Computed values

r²SCAN predicts that YAgSb₂ in P4/nmm, No. 129 has an energy below which phonons contribute half of the electrical resistivity at 77 K of 14 meV.
r²SCAN+rVV10 predicts that Y6GeTe2Se3 in C2/m has an unscreened intraband plasma energy of 3.48 eV, a lowest of the three principal unscreened plasma energies of 3.32 eV, a position of the lowest plasmon resonance of 16.18 eV, an absorptance averaged over the solar spectrum in the opaque limit of 55 %, a light transmittance τ_v of a 10 nm layer of 58 % and an energy width ΔE of the hyperbolic window of 0.00 eV.
r²SCAN gives Ba₂SrMg₂In₂ in R3̄m, No. 166 a first-neighbor distance r(Mg–In) of 3.06 Å, a first-neighbor distance r(Sr–Mg) of 3.49 Å and a first-neighbor distance r(Ba–In) of 3.54 Å.
r²SCAN predicts that Pd3Sn2Te2 in P21/c has a Fermi-level density of states g(E_F) in the presence of SOC of 0.36 per eV per atom.
optB88-vdW predicts that defect chalcopyrite HgGa₂Se₄ in I4̄, No. 82 has a unit-cell edge length a of 5.817 Å and a cell parameter along the c axis of 10.964 Å. When HgGa2Se4 (I-4) is measured, a = 5.715, c = 10.78 Å (defect chalcopyrite, 298 K).
r²SCAN gives Y6MoO12 in R-3 an atomic volume of 13.5 Å3/atom.
DFT-LDA gives Mo₇Ge in Pm3̄, No. 200 a density of states N(E) averaged over approximately E_F ± 0.2 eV of 0.825 states/eV per atom.
r²SCAN predicts that Ca2RuRhGe2 in P-4m2 has an intensity reflection coefficient at 450 nm of 39 %, an intensity reflection coefficient at 550 nm of 47 %, an intensity reflection coefficient at 633 nm of 50 % and an intensity reflection coefficient at 650 nm of 50 %.
PBEsol + spin-orbit coupling gives Ta₅Al₃C in P6₃/mcm, No. 193 a resistivity ρ at 300 K of 69.0 uOhm cm.
r²SCAN predicts that Y₃BiO₇ in P1̄, No. 2 has a number of 4d electrons per yttrium atom in filled states of 1.1, a VBM-referenced center of mass of the occupied Y 4d partial DOS of -2.19 eV, a number of 6s electrons per bismuth atom in filled states of 1.0, a VBM-referenced center of mass of the occupied Bi 6s partial DOS of -8.70 eV, a number of 6p electrons per bismuth atom in filled states of 1.1 and a VBM-referenced center of mass of the occupied Bi 6p partial DOS of -4.05 eV.
r²SCAN gives YSeF in P21/m an energy above hull (E_hull) of 12 meV atom⁻¹, a cohesive energy (E_coh) of 5.71 eV atom⁻¹ and a D_calc of 4.83 g/cc.
GGA-PBEsol gives PbGe₂Si₃N₈ in R3̄m, No. 166 a hole effective mass (harmonic mean over directions) of 0.935 m0, a polycrystalline shear modulus in the Voigt-Reuss-Hill approximation of 162.7 GPa, a Young's modulus (Voigt–Reuss–Hill average) of 393.0 GPa, a second-order elastic constant C11 of 478.4 GPa and a second-order elastic constant C12 of 122.6 GPa.